Simulation summary

formula	space group	method	volume of the unit cell (28 atoms) [Å³]
CaLaScO4	Cmc2_1	PBE	402.9